DFT results

Ni4RhPt in P4/mmm
functional: DFT (r2SCAN)
CIE L*: 87
a* (CIELAB colour): 2
CIELAB b*: 1
metric chroma C*ab: 2

LaZnGa2 in Cmcm, no. 63
functional: DFT (r2SCAN)
CIE L*: 83
a* (CIELAB colour): -2
CIELAB b*: 3
metric chroma C*ab: 4